{"formula": "L12 TiPt3", "sg": "Pm-3m", "xc": "r²SCAN", "specific heat c at T = 300 K [J/g·K]": 0.156, "electronic specific heat Cel [J/(mol K)]": 1.2}
{"formula": "Ti3TaC4", "sg": "Pm-3m", "xc": "r²SCAN", "specific heat c at T = 300 K [J/g·K]": 0.381, "electronic specific heat Cel [J/(mol K)]": 1.6}
{"formula": "InBi", "sg": "P4/nmm", "xc": "r²SCAN+rVV10", "specific heat c at T = 300 K [J/g·K]": 0.155, "electronic specific heat Cel [J/(mol K)]": 0.4}
{"formula": "Hf3Te2", "sg": "I4/mmm", "xc": "r²SCAN+rVV10", "specific heat c at T = 300 K [J/g·K]": 0.156, "electronic specific heat Cel [J/(mol K)]": 1.5}
{"formula": "half-Heusler FeTiSb", "xc": "r²SCAN", "specific heat c at T = 300 K [J/g·K]": 0.318, "electronic specific heat Cel [J/(mol K)]": 0.9}
{"formula": "Ga2Mo2C", "sg": "P63/mmc", "xc": "r²SCAN", "specific heat c at T = 300 K [J/g·K]": 0.319, "electronic specific heat Cel [J/(mol K)]": 1.5}
{"formula": "ScPtSi", "sg": "Pnma", "xc": "r²SCAN", "specific heat c at T = 300 K [J/g·K]": 0.261, "electronic specific heat Cel [J/(mol K)]": 0.9}
{"formula": "B13C2", "sg": "R-3m", "xc": "r²SCAN", "specific heat c at T = 300 K [J/g·K]": 1.07, "electronic specific heat Cel [J/(mol K)]": 3}
{"formula": "MnFeGe", "sg": "P-3m1", "xc": "r²SCAN", "specific heat c at T = 300 K [J/g·K]": 0.398, "electronic specific heat Cel [J/(mol K)]": 1.2}